First-principles data

CaMo2O4 in Fd-3m, no. 227 | r2SCAN+U | min ω_opt(Γ) over both magnetic orders 129 cm^-1 | zone-center phonon frequency shift due to spin-phonon coupling 52 cm^-1